Computed values

Within DFT (PBEsol), CoNi3Au2Sn8 (Pm) is found to have a unit cell volume of 270.0 Å³ and a number of formula units Z of 1.
Within PBEsol+D3, MgHgTeSe (Pmm2) is found to have a volume of the conventional unit cell of 116.8 Å³ and a number of formula units Z of 1.